DFT results

Cs2HgSe2 in Pbam; r2SCAN+rVV10; average on-site force constant of Cs 27 N/m; average on-site force constant of Hg 133 N/m; average on-site force constant of Se 84 N/m
tetragonal SrMg$_6$Sn$_2$ in P4/mmm; r²SCAN; D(E$_F$) 0.30 per eV per atom
triclinic AcPuO$_4$(OH)$_2$ in P$\bar{1}$; r²SCAN; m$_e$* 16.00 m_e
orthorhombic copper germanium sulfide (Cu$_2$GeS$_3$) in Imm2, Cu self-interstitial (Cu$_{\mathrm{i}}$), at the chemical potential limit most favorable to the defect; r2SCAN with HSE06 band edges; defect formation energy at mid-gap 1.49 eV
monoclinic TlHSO$_4$ in P2$_1$/m; r²SCAN; effective mass of holes at 2° to the a-axis 2.1 m_e; m$_h$* along b 2.1 m_e; valence-band hole effective mass at an angle of 2° to the reciprocal axis c* 3.4 m_e
trigonal GeGaPSe in P3m1; SCAN; harmonic mean of the directional hole effective masses 0.246 m_e
orthorhombic BaCdSiS$_4$ in Ama2; r2SCAN, of the electrons alone, at long wavelengths; birefringence Δn 0.165; real part of the refractive index 2.141
monoclinic Li$_2$ZnSiS$_2$Te$_2$ in C2; vdW-DF-C09; enthalpy of formation -0.81 eV atom⁻¹
tetragonal Sr$_2$CaAl in P4mm; HISS; bulk modulus 19 GPa
TiTa3C2 in P3m1; SevenNet-0 (machine-learned potential); min. optical phonon freq. at Γ (imag. as negative) 50.94 cm^-1
tetragonal PtPaSe in P4/nmm; DFT-LDA; bulk modulus 143 GPa
cubic CaCuBi in F$\bar{4}$3m; HSE (remark: doubtful: it includes the strain energy of another functional's geometry); enthalpy of formation -0.59 eV atom⁻¹